Simulation summary

1. monoclinic La2NiPdCu (space group P21/m, monoclinic): r²SCAN energy above hull 44 meV/atom, cohesive energy 4.54 eV/atom, states at Fermi level 0.68 per eV per atom, unenhanced Sommerfeld coefficient 8.05 mJ/(mol K²), density 7.70 g/cm³